First-principles data

CeIrCoSi2 (F222); MACE-MPA-0 (machine-learned potential); cell volume: 971.7 Å³; number of atoms in the cell: 60
MgNi4Al3 (R-3m); DFT-r2SCAN; cell volume (hexagonal axes, Z = 3): 291.4 Å³
ZrPS (P4/nmm); DFT-PBEsol; cell volume (Z = 2): 98.34 Å³
TaP (P-62m); AM05; cell volume (6 atoms): 104.6 Å³
indium bismuthide (F-43m); GAM; cell volume: 351.2 Å³; number of formula units Z: 4
Mg3SnO (Pm-3m); DFT-PBE; cell volume: 84.70 Å³; number of atoms in the cell: 5; volume per atom: 16.94 Å³
Ti4Ru6Bi2SbAs (Cm); DFT-r2SCAN; cell volume: 474.3 Å³; number of formula units Z: 2; volume per atom: 16.94 Å³
UPtGa (P-62m); SevenNet-l3i5 (machine-learned potential); cell volume: 177.0 Å³; number of atoms in the cell: 9